{"compound": "LaCu2Zn", "space_group": "R3m", "method": "DFT-r2SCAN", "E above hull [meV atom⁻¹]": 61, "cohesive energy E_c [eV/atom]": 3.49, "D(E_F) [per eV per atom]": 0.82, "unrenormalised electronic heat capacity coefficient [mJ/(mol K²)]": 7.68, "ρ [g/cm^3]": 7.07}
{"compound": "NaCu2F8", "space_group": "C2/m", "method": "DFT-r2SCAN", "E above hull [meV atom⁻¹]": 121, "cohesive energy E_c [eV/atom]": 3.11, "D(E_F) [per eV per atom]": 0.16, "unrenormalised electronic heat capacity coefficient [mJ/(mol K²)]": 4.1, "ρ [g/cm^3]": 3.54}